crystal & symmetry & functional & remark & result \\
\hline
Cd3ZnS4 & Pm, #6 & r2SCAN meta-GGA & - & cell volume 191.0 Å³; number of formula units Z 1 \\
MgCd2ZnSSe3 & Pm & B3PW91 & - & volume of the conventional unit cell 208.3 Å³; number of atoms in the cell 8 \\
PtIrScMg & F-43m, #216 & DFT-LDA & - & volume of the conventional unit cell 245.3 Å³; number of atoms in the cell 16; volume per atom 15.33 Å³ \\
cubic ZnTe & - & r2SCAN meta-GGA & - & cell volume 228.6 Å³; number of formula units Z 4; volume per atom 28.58 Å³ \\
fluorite-type GeO2 & - & r2SCAN meta-GGA & - & conventional cell volume 107.2 Å³; number of atoms in the cell 12; volume per atom 8.931 Å³ \\
In2TeS & Fmmm & MACE-MPA-0 (machine-learned potential) & - & volume of the unit cell 997.8 Å³; number of atoms in the cell 32 \\
AlAgCo2 & P-6m2, #187 & EAM (force field) & - & conventional cell volume 56.17 Å³; number of formula units Z 1; volume per atom 14.04 Å³ \\
TaFe2P2 & P-3m1 & DFT (PBEsol) & - & conventional cell volume 64.70 Å³; number of formula units Z 1; volume per atom 12.94 Å³ \\
GaAlCu4Nb2 & P4/mmm, #123 & BEEF-vdW & - & unit cell volume 115.2 Å³; number of formula units Z 1 \\
zincblende ZnS & F-43m, #216 & DFT (PBEsol) & - & unit cell volume (Z = 4) 153.6 Å³ \\
GdB3O6 & Ibam, #72 & r2SCAN meta-GGA & - & volume of the unit cell 402.0 Å³; number of atoms in the cell 40 \\
MoTiS2Se2 & P3m1, #156 & GFN1-xTB (tight binding) & doubtful: it relaxed to a cell whose proportions differ from the given one's by over 8% & volume of the conventional unit cell (Z = 1) 111.4 Å³ \\
Fe2VB4 & Immm, #71 & r2SCAN meta-GGA & - & volume of the conventional unit cell (Z = 2) 111.6 Å³ \\
Mg4Cd4Se7Te & Pmm2, #25 & DFT (PBEsol) & - & volume of the conventional unit cell (16 atoms) 446.6 Å³ \\
Mn8Si & I4/mmm, #139 & HSE06 hybrid DFT & - & conventional cell volume 186.9 Å³; number of atoms in the cell 18 \\
V2H & C2/m, #12 & r2SCAN meta-GGA & - & unit cell volume (6 atoms) 56.94 Å³ \\
GaInPdRu & Pmmm, #47 & BEEF-vdW & - & cell volume 64.74 Å³; number of formula units Z 1 \\
InCu2PdSc4 & R-3m, #166 & r2SCAN meta-GGA & - & unit cell volume (hexagonal axes) 446.6 Å³; number of formula units Z 3 \\
CsBaF3 & R-3 & r2SCAN meta-GGA & - & unit cell volume (hexagonal axes) 787.2 Å³; number of atoms in the cell 30; volume per atom 26.24 Å³ \\
Zr2CN & P4/mmm, #123 & r2SCAN meta-GGA & - & cell volume V (Z = 1) 50.22 Å³ \\
ZrAlSi & I41/amd & r2SCAN meta-GGA & - & cell volume 419.3 Å³; number of formula units Z 8 \\
TaCrN2 & Cm, #8 & PET-OMat-S (machine-learned potential) & not the ground state & unit cell volume (8 atoms) 90.86 Å³ \\
FeCo5Ga2 & I4/mmm & SevenNet-0 (machine-learned potential) & - & unit cell volume (Z = 2) 186.5 Å³ \\
BiSeI & Pnma, #62 & PET-OMAD-S (machine-learned potential) & - & conventional cell volume 384.2 Å³; number of formula units Z 4 \\
BaK7Cs3Sb4 & R3m, #160 & r2SCAN meta-GGA & - & unit-cell volume (hexagonal axes) 1893 Å³; number of atoms in the cell 45 \\
tetragonal perovskite PbCsCl3 & P4/mbm, #127 & r2SCAN+rVV10 & - & unit-cell volume (10 atoms) 346.7 Å³ \\
In3Zn2Ca2 & Cmcm, #63 & r2SCAN meta-GGA & - & cell volume (Z = 4) 691.9 Å³ \\
Li2Cr3TiO8 & R-3m & r2SCAN+U & - & volume of the unit cell (hexagonal axes, Z = 3) 422.9 Å³ \\
AgAuMg2 & Fm-3m, #225 & DFT-LDA & - & volume of the unit cell (16 atoms) 267.6 Å³; volume per atom 16.72 Å³ \\
Mg2SrSb2 & P-3m1, #164 & DFT (PBE) & - & unit cell volume 154.1 Å³; number of formula units Z 1 \\
PdFe3B2 & P-1, #2 & r2SCAN meta-GGA & - & unit cell volume (12 atoms) 120.7 Å³ \\
Sn6TeS8 & Cm, #8 & rev-vdW-DF2 & - & unit cell volume (Z = 2) 728.0 Å³; volume per atom 24.27 Å³ \\